DFT results

Calculations on Ti3MoRh2 in P-3m1, no. 164 with r²SCAN (remark: doubtful: it includes the strain energy of another functional's geometry) yield a formation energy of -0.70 eV/atom.
With r²SCAN+rVV10, we obtain for Immm RbO(011) on P63/mmc BN(0001) a work of separation of 0.240 J/m², a d_min (film–substrate) of 3.24 Å and an interface dipole potential step ΔV of -0.122 eV.